{"formula": "beta-iron monoboride", "sg": "#62", "xc": "PBE", "total magnetic moment [μB/formula unit]": 1.15}
{"formula": "N₁₁Sc₃Si₆", "sg": "#100", "xc": "r2SCAN+rVV10", "total magnetic moment [μB/formula unit]": 0.00}